First-principles data

monoclinic ZrO2 (P21/c), N on O's site next to Ti on Zr's site / hybrid DFT (HSE06) / M_tot (q = +4): 1 μB / M_tot (q = +3): 0 μB / M_tot (q = +2): 1 μB / M_tot (q = -1): 0 μB / M_tot (q = -2): 1 μB
cubic indium oxide, substitutional Al on the In site (Al_In) / hybrid DFT (HSE06) / M_tot (q = +1): 1 μB / M_tot (q = 0): 0 μB
diamond cubic silicon (Fd-3m, no. 227), substitutional Bi neighboring substitutional Bi (Bi_Si–Bi_Si) / hybrid DFT (HSE06) / M_tot (q = +2): 0 μB / M_tot (q = +1): 1 μB / M_tot (q = 0): 0 μB
HfO2 (Pca21), In on Hf's site / hybrid DFT (HSE06) (remark: some electrons of In_Hf(-3) may be the host's own; the host may rearrange around In_Hf(-3)) / M_tot (q = -3): 0 μB
hexagonal La2O3 (P-3m1), C on La's site / hybrid DFT (HSE06) (remark: C_La(-5) may not be converged; C_La can rearrange into a lower defect; the host may rearrange around C_La(-5)) / M_tot (q = -5): 0 μB
β-gallium oxide (C2/m, no. 12), substitutional C on the O site neighboring substitutional Li on the Ga site (C_O–Li_Ga) / hybrid DFT (HSE06) / M_tot (q = +2): 0 μB
tetragonal tin monoxide, substitutional N on the O site (N_O) / hybrid DFT (HSE06) / M_tot (q = -1): 0 μB
HZO (Pc, no. 7), substitutional W on the Hf site neighboring the Hf vacancy (W_Hf–V_Hf), chemically ordered alloy / hybrid DFT (HSE06) (remark: W_Hf–v_Hf(-4) may not be converged; W_Hf–v_Hf can rearrange into a lower defect; a level of W_Hf–v_Hf may be missing) / M_tot (q = -4): 2 μB
rhombohedral lanthanum aluminate (R-3c, no. 167), substitutional N on the O site (N_O) / hybrid DFT (HSE06) / M_tot (q = +4): 1 μB / M_tot (q = +3): 0 μB / M_tot (q = 0): 1 μB / M_tot (q = -1): 0 μB
alpha-Al2O3 (R-3c), C on O's site next to Zr on Al's site / hybrid DFT (HSE06) (remark: C_O–Zr_Al(-2) is lower with its parts further apart; C_O–Zr_Al(-2) has rearranged away from the named sites; the host may rearrange around C_O–Zr_Al(-2)) / M_tot (q = -2): 1 μB
hafnon (hafnium silicate), substitutional F on the O site neighboring substitutional P on the Si site (F_O–P_Si) / hybrid DFT (HSE06) (remark: some electrons of F_O–P_Si(-6) may be the host's own; F_O–P_Si(-6) may not be converged; the host may rearrange around F_O–P_Si(-6)) / M_tot (q = -6): 0 μB
wurtzite beryllium oxide (P63mc, no. 186), O vacancy neighboring H in an interstitial position (V_O–H_i) / hybrid DFT (HSE06) (remark: the atom fills the vacancy) / M_tot (q = +1): 0 μB